Crystal	Symmetry	Method	Remark	Net magnetic moment [μB/formula unit]
AmMo(PO4)2	C2/m, no. 12	r²SCAN+U	-	0.00
Mn4Fe5Si3	Imm2, no. 44	DFT-r2SCAN	another spin order may be lower	24.55
Mn3(AsO4)(OH)4	Pnma	r²SCAN+U	-	0.00
Ba2MnRuO6	R-3m	DFT-r2SCAN	-	1.0
Sb2TeS2	Pnma, no. 62	r²SCAN+D4	-	0.00
Rb4La3PaTe8	R-3m, no. 166	r²SCAN+rVV10	-	0.00
Tl2VCS	P-6m2, no. 187	HSEsol	another spin order may be lower	1.02
FeB-type YNi	Pnma, no. 62	DFT-r2SCAN	-	0.00
Sr3CaIr2O9	P21/c, no. 14	DFT-r2SCAN	the magnetic order is undecided	4.00
MgVSiO4	Imma, no. 74	DFT-r2SCAN	-	0.00
CsZr2P3	P-3m1, no. 164	r²SCAN+rVV10	-	0.00
Sr10MnRu4O20	I4/mmm, no. 139	DFT-r2SCAN	the magnetic order is undecided	0.00
LiB22N22	P-1, no. 2	r²SCAN+rVV10	-	0.00
Cs2GeI2Br2	I4/mmm, no. 139	r²SCAN+rVV10	-	0.00
CoNi2Al	R-3m, no. 166	DFT-PBE	another spin order may be lower	2.23
ZnHfF6	Fm-3m, no. 225	PBE0	-	0.00
Cu24Al7Pb	Fm-3m, no. 225	DFT-r2SCAN	-	0.00
δ-titanium hydride	Fm-3m, no. 225	revPBE+D3	-	0.00
Li4IrO5	I4/m, no. 87	DFT-r2SCAN	-	0.00
Tl5Te2Br	I4/mcm, no. 140	DFT-r2SCAN	-	0.00
Y6Ni2Rh	Immm	DFT-r2SCAN	-	0.00
Y3Np2Au2In4	Pbam, no. 55	DFT-PBEsol	-	0.00
VPd6Au2	C2/m, no. 12	DFT (LDA)	another spin order may be lower	0.85
ScAsSe3	Pnma, no. 62	r²SCAN+rVV10	-	0.00
V2CoNi5	I4/mmm, no. 139	DFT-r2SCAN	doubtful; another spin order may be lower	1.22
Ni3Fe	Pmmn	DFT-PBE	-	4.61
Pa2GeO6	Cm, no. 8	DFT-r2SCAN	-	0.00
cesium hexachlororuthenate(IV)	Fm-3m, no. 225	DFT-r2SCAN	other calculations of this phase find no net moment	2.00
Ti4WMn5	P4/mmm	DFT-PBEsol	other calculations of this phase find no net moment	1.56
Cu2CoBr4	I-42m, no. 121	r²SCAN+U+rVV10	-	0.00
CoFe2	Fmmm, no. 69	AM05	another spin order may be lower	6.72
(NH4)2MnCl6	I4/m, no. 87	r²SCAN+rVV10	-	0.00